In₃NAsSb [P3m1], -1% uniaxial strain along [1-100]
functional: MACE-MPA-0 (machine-learned potential)
strain energy Es: 0.325 meV atom⁻¹
uniaxial tensile stress (negative in compression): -0.405 GPa

I-42d SiO2(110) on Pca21 HfO2(100)
functional: r2SCAN+rVV10
work of separation: 3.22 J/m2
minimum interfacial distance: 1.64 Å
interfacial dipole energy: 1.32 eV

Zn₂Sn₂As₃P [C2], substitutional oxygen impurity at the arsenic site, site 4c at 0.25 0.74 0.78
functional: r2SCAN+rVV10 with HSE06 band edges
remark: further charges may be stable
free-to-bound emission linewidth at 300 K (electron capture in charge state +1): 0.27 eV

BiIn₃S₄ [Cc]
functional: r2SCAN+rVV10 and r2SCAN
remark: signs depend on the cell's orientation
piezoelectric charge coefficient d11: -2.5 pC/N
piezoelectric charge coefficient d12: 2.8 pC/N
piezoelectric charge coefficient d13: -7.8 pC/N
piezoelectric charge coefficient d15: -7.5 pC/N
piezoelectric charge coefficient d24: 38.5 pC/N
piezoelectric charge coefficient d26: -2.7 pC/N

Ta₅Ag₃ [C2/m], +1.6% biaxial strain in the (010) plane
functional: MACE-MPA-0 (machine-learned potential)
cell volume per atom: 18.0 Å³ per atom

hexagonal Na₃P, electrons as charge carriers
functional: r2SCAN with spin–orbit coupling
thermopower at 900 K for a doping level of 1e+18 cm⁻³: -392 μV K⁻¹
thermopower at 900 K for a doping level of 1e+19 cm⁻³: -211 μV K⁻¹
thermopower at 900 K for a doping level of 1e+20 cm⁻³: -79 μV K⁻¹

ZrNi2Ge2 [P4/nmm]
functional: HSE06
calculated VBM–CBM gap: 0.00 eV

KZnBe3F9 [P-6c2], at 300 K
functional: r2SCAN
κL,a: 1.2 W m-1 K-1
phonon thermal conductivity along b: 1.2 W m-1 K-1
κph ∥ c: 1.6 W m-1 K-1

Nd₃Ti₃O₈Se₂ [P2₁/m]
functional: r2SCAN+U
Ti–O nearest-neighbor distance: 1.79 Å
Nd–O nearest-neighbor distance: 2.33 Å
Ti–Se nearest-neighbor distance: 3.01 Å
Nd–Se nearest-neighbor distance: 3.03 Å

TmZnGa [P6₃/mmc]
functional: r2SCAN
wavelength of the reflectance dip: 470 nm
reflectivity at the dip wavelength: 38 %

CuAlCr₄Te₈ [F4̄3m], at 600 K
functional: r2SCAN+rVV10
third- to second-order force ratio F3/F2 in percent at classical thermal displacements: 27
four-phonon percentage of the total scattering rate of heat-carrying phonons: 12
percentage of κ_lat carried by phonon coherences: 3

MnMo₃N₂ [Imm2]
functional: r2SCAN
largest atom-resolved magnetic moment: 3.04 Bohr magnetons
saturation magnetization: 0.48 T
abs(P(EF)): 36 %
E(lowest non-FM order) − E(FM): 6 meV per magnetic atom